r²SCAN gives Rh4Nd13Sb9Te4 (space group R3) (treated as non-magnetic) a density of 7.17 g/cm³ and a states at Fermi level of 0.132 per eV per atom. r²SCAN predicts that V2O3(SO4)2 (space group P21/c) has a density of 2.77 g/cm³, an energy above competing phases of -58 meV/atom and a cohesive energy of 4.96 eV/atom. r²SCAN gives MoGdO3 (space group Pnma) a density of 8.05 g/cm³ and a cohesive energy of 6.39 eV/atom. r²SCAN+rVV10 predicts that MnLaSbN (space group P4/nmm) has a density of 6.20 g/cm³, an energy above competing phases of 309 meV/atom, a cohesive energy of 4.60 eV/atom and a states at Fermi level of 0.67 per eV per atom. r²SCAN+rVV10 gives Y2MgH8 (space group I4/mmm) a density of 3.68 g/cm³, an energy above competing phases of 65 meV/atom and a cohesive energy of 3.20 eV/atom. rev-vdW-DF2 gives In2SeS (space group R3m) a density of 5.022 g/cm³, a mean distance to the nearest neighbour of 2.609 Å, a lattice constant a of 3.975 Å, a lattice constant c of 24.70 Å and a mean distance from the In site to its 4 nearest neighbours of 2.658 Å. r²SCAN predicts that CdHfO3 (space group Pnma) has a density of 9.05 g/cm³, an energy above competing phases of 18 meV/atom and a cohesive energy of 5.96 eV/atom. r²SCAN predicts that BiLaSb4 (space group C2/m) has a density of 7.18 g/cm³, an energy above competing phases of 26 meV/atom, a cohesive energy of 3.23 eV/atom and a states at Fermi level of 0.21 per eV per atom.